r²SCAN predicts that SrSn (Cmcm) has a crystal density of 4.91 g/cm³, a decomposition energy (negative if stable) of -77 meV/atom, a cohesion energy of 3.32 eV per atom and a density of states at the Fermi level of 0.37 per eV per atom. As measured, SrSn (Cmcm) has a density of 5.02 g/cm³ (CrB type, X-ray diffraction).

r²SCAN gives Mn2CoGe2 (Pnma) a crystal density of 7.31 g/cm³, a decomposition energy (negative if stable) of 31 meV/atom, a cohesion energy of 3.96 eV per atom and a density of states at the Fermi level of 0.46 per eV per atom.